Simulation summary

lutetium scandate (Ibca); r2SCAN+rVV10; unit cell volume (Z = 16): 1022 Å³